Computed values

With DFT-r2SCAN, we obtain for EuGe (Cmcm) a permittivity at 633 nm (ε1) of 8.8 and a permittivity at 633 nm (ε2) of 9.5.
Calculations on NiCu₅Zn₆ (Cmmm, no. 65) with DFT-r2SCAN yield a permittivity at 633 nm (ε1) of -12 and a permittivity at 633 nm (ε2) of 7.4.
Calculations on HoAu2In (Fm-3m) with DFT-r2SCAN yield a permittivity at 633 nm (ε1) of -19 and a permittivity at 633 nm (ε2) of 11.
Calculations on SrPtGe₃ (I4mm, no. 107) with DFT-r2SCAN yield a permittivity at 633 nm (ε1) of 0.67 and a permittivity at 633 nm (ε2) of 15.
With DFT-r2SCAN, we obtain for Y₂Fe₂Al (P4/mbm, no. 127) a permittivity at 633 nm (ε1) of -0.07 and a permittivity at 633 nm (ε2) of 21.
Calculations on SrCu₂Zn (R3̄m, no. 166) with DFT-r2SCAN yield a permittivity at 633 nm (ε1) of -10 and a permittivity at 633 nm (ε2) of 5.0.
With DFT-r2SCAN, we obtain for Y₄TiRh₅ (P4/mmm, no. 123) a permittivity at 633 nm (ε1) of -2.2 and a permittivity at 633 nm (ε2) of 11.
Calculations on Y2CuZn7 (P-4m2) with DFT-r2SCAN yield a permittivity at 633 nm (ε1) of -11 and a permittivity at 633 nm (ε2) of 6.9.
Calculations on V₂MoB₆ (P6/mmm, no. 191) with DFT-r2SCAN yield a permittivity at 633 nm (ε1) of -13 and a permittivity at 633 nm (ε2) of 15.
Calculations on AgZn8Ga2 (C2/m) with DFT-r2SCAN yield a permittivity at 633 nm (ε1) of -30 and a permittivity at 633 nm (ε2) of 40.
Calculations on NdRuSi2 (P21/m) with DFT-r2SCAN yield a permittivity at 633 nm (ε1) of 6.4 and a permittivity at 633 nm (ε2) of 14.
Calculations on Cr4InAlC2 (P-6m2) with DFT-r2SCAN yield a permittivity at 633 nm (ε1) of 6.8 and a permittivity at 633 nm (ε2) of 24.